First-principles data

compound	symmetry	method	result
F<sub>8</sub>PRb<sub>2</sub>	C2/m	r²SCAN	conventional cell volume (Z = 2) 397.1 Å³; volume per atom 18.05 Å³
O<sub>7</sub>P<sub>2</sub>Si	Pa-3	rev-vdW-DF2	conventional cell volume 454.0 Å³; number of formula units Z 4; volume per atom 11.35 Å³
BaCo2F6	P-31m	r2SCAN+U	conventional cell volume (Z = 1) 141.6 Å³
Ca-Ni-Al-In compound CaNi<sub>2</sub>AlIn	I-4m2	BEEF-vdW	conventional cell volume 189.7 Å³; number of formula units Z 2; volume per atom 18.97 Å³